* MgMoN2 (P63/mmc), holes: r2SCAN+SOC (remark: The undoped crystal's own electrons and holes change the coefficient by 10 μV/K or more up to 10¹⁸ per cm³ at 900 K, and the second set's often at heavier doping and lower temperature too. Those values hang on the gap, and on giving electrons and holes the same relaxation time. r2SCAN usually makes a gap too narrow. HSE06 gives these bands a gap of 1.24 eV) Seebeck coefficient at 600 K (doping 1e+18 per cm³) 494 μV/K, Seebeck coefficient at 600 K (doping 1e+19 per cm³) 299 μV/K, Seebeck coefficient at 600 K (doping 1e+20 per cm³) 127 μV/K
* Ca3O7Ti2 (No. 139), electron transport: r2SCAN+SOC Seebeck coefficient at 600 K (doping 1e+18 per cm³) -604 μV/K, Seebeck coefficient at 600 K (doping 1e+19 per cm³) -407 μV/K, Seebeck coefficient at 600 K (doping 1e+20 per cm³) -215 μV/K, Seebeck coefficient at 600 K (doping 1e+21 per cm³) -55 μV/K